According to r2SCAN, AgInMg2Te4 (I-42m, tetragonal) has a hole Fröhlich mass of 0.81 mₑ and an electron effective mass in the Fröhlich model of 0.16 mₑ.